1. triclinic MoNdO₄Br (P-1), Nd vacancy defect, 2i, frac. coords. 0.14 0.13 0.73, growth conditions minimizing the defect's E_form: r2SCAN with HSE06 band edges E_form at the VBM (q = +1) 5.36 eV, E_form at the VBM (q = 0) 6.04 eV, E_form at the VBM (q = -1) 6.25 eV, E_form at the VBM (q = -2) 7.66 eV, E_form at the VBM (q = -3) 9.29 eV